Q: What does DFT (r2SCAN) give for CCs₂F₂O₃PbSrTe in P6̄m2, No. 187?
A: The E_form is -2.23 eV/atom.

Task: estimate the r2SCAN+rVV10 result for Ag₃InSe₄Ti in P4̄3m, No. 215.
Answer: n-type DOS effective mass 2.6 mₑ, N_c at 300 K 1e+20 cm^-3, gap to the next-higher conduction band 0.37 eV, hole effective mass m_p* 0.75 mₑ, density-of-states mass m_d* for holes 1.9 mₑ and effective density of states in the valence band at 300 K 6.8e+19 cm^-3

Task: estimate the HSE03 result for AgHfZn in P6̄m2, No. 187.
Answer: calculated energy band gap 0.00 eV

Q: What does r2SCAN+rVV10 with HSE06 band edges give for TiN(001) on ZrO2(111) (baddeleyite structure)?
A: The electron injection barrier is 0.696 eV.
Measurements on TiN on ZrO2 find a Schottky barrier for electrons of 2 eV (film, in ZrO2/SrO/ZrO2 capacitor stack, approximate, internal photoemission).